DFT results

P-6m2 WN(10-10) on P-3m1 Ac2O3(0001); r2SCAN+rVV10; shortest interfacial contact distance: 1.86 Å; interfacial dipole: 1.22 eV
orthorhombic FeC6N2H4Br2 [Pmc2_1]; HSE06; calculated bandgap energy: 2.32 eV
tetragonal Cu2GaAlTe4 [I-4], negative charge carriers (e⁻); r2SCAN+SOC (remark: The undoped crystal's own electrons and holes change the coefficient by 10 μV/K or more up to 10¹⁸ per cm³ at 900 K, and the second set's often at heavier doping and lower temperature too. Those values hang on the gap, and on giving electrons and holes the same relaxation time. r2SCAN usually makes a gap too narrow. HSE06 gives these bands a gap of 1.39 eV); maximum power factor per unit relaxation time (PF/τ) for Seebeck magnitudes ≥ 100 μV/K at 300 K: 5.3 ×10¹⁰ W/(m K² s)
rhombohedral silver tantalate [R3c]; r2SCAN; frequency of the strongest Raman-active phonon: 53 cm^-1; percent of the area under the Raman spectrum due to the strongest band: 48; absolute Raman efficiency of the dominant peak: 3000 ×10⁻⁹ per cm per sr; Raman scattering efficiency dS/dΩ summed over all modes: 6300 ×10⁻⁹ per cm per sr; average ion-clamped dielectric constant: 5.91
monoclinic Y2ZnIn2 [C2/m]; r2SCAN; V_zz at the Zn nucleus: 3.16 ×10²¹ V/m²; asymmetry parameter of the electric field gradient at Zn: 0.31; Zn NQCC (absolute value): 9.33 MHz; highest Zn NQR frequency: 2.75 MHz
orthorhombic Cs(NH3)NH2 [Pnma], hydrogen self-interstitial (H_i), equilibrated with the crystal's decomposition phases; r2SCAN with HSE06 band edges; ΔE_f(q = +1) with the Fermi energy at the VBM: -2.07 eV; ΔE_f(q = 0) with the Fermi energy at the VBM: 1.55 eV; ΔE_f(q = -1) with the Fermi energy at the VBM: 4.20 eV
monoclinic dialuminum triselenide [Cc]; r2SCAN; ΔE(VB1–VB2): 0.59 eV
triclinic FeSc2TiO6 [P1]; r2SCAN+U and HSE06 (remark: signs depend on the cell's orientation); d31: -1.4 pC/N; d32: -0.3 pC/N; d33: -3.6 pC/N; d34: -0.4 pC/N; d35: -3.9 pC/N; d36: 1.9 pC/N
Li2PuTiF8 [I-4]; r2SCAN+U; average partial charge on lithium by Bader partitioning: 0.92 e; average partial charge on plutonium by Bader partitioning: 2.35 e; average partial charge on titanium by Bader partitioning: 2.24 e; average partial charge on fluorine by Bader partitioning: -0.80 e
Cd3Se2S [Cc], Dy on Cd's site, site 4a at 0 0.08 0, in the growth that favours it most; r2SCAN+rVV10 with HSE06 band edges; ΔE_f(q = +1) with the Fermi energy at the VBM: -0.25 eV; ΔE_f(q = 0) with the Fermi energy at the VBM: 1.42 eV
tetragonal AcSF [P4/nmm], sulfur self-interstitial (S_i), under the most favorable growth conditions for the defect; r2SCAN with HSE06 band edges (remark: further charges may be stable); ΔE_f(q = +2) with the Fermi energy at the VBM: 0.45 eV; ΔE_f(q = +1) with the Fermi energy at the VBM: 1.38 eV; ΔE_f(q = 0) with the Fermi energy at the VBM: 2.28 eV; ΔE_f(q = -1) with the Fermi energy at the VBM: 5.92 eV
B0.75Al0.25N [P6_3/mmc], random solid solution; r2SCAN+rVV10 (remark: The cell didn't keep the structure that is given, since its atoms moved up to 1.1 Å from their sites, so its values are those of a distorted form); V/N: 9.3 A^3/atom
triclinic C15H12BF4N3O [P-1]; r2SCAN+rVV10; average partial charge on carbon by Bader partitioning: 0.19 e; average partial charge on hydrogen by Bader partitioning: 0.18 e; average partial charge on boron by Bader partitioning: 2.52 e; average partial charge on oxygen by Bader partitioning: -1.23 e; average partial charge on nitrogen by Bader partitioning: -0.94 e; average partial charge on fluorine by Bader partitioning: -0.86 e
tetragonal Fe7Al [I4/mmm], +3.6% (001) biaxial strain; r2SCAN; magnetic moment: 2.25 μB/atom
cubic La12Ni6Sb [Im-3]; r2SCAN; number of electrons in occupied 5d states per La atom: 2.3; occupied La 5d band center relative to the Fermi level: -1.65 eV; number of electrons in occupied 4f states per La atom: 0.2; occupied La 4f band center relative to the Fermi level: -1.48 eV; number of electrons in occupied 3d states per Ni atom: 8.8; occupied Ni 3d band center relative to the Fermi level: -2.14 eV
monoclinic Mg2Fe7O12 [C2/c]; r2SCAN+U; hole effective mass at 9° from [101]: 2.3 m_0; hole effective mass at 18° from [10−1]: 5.8 m_0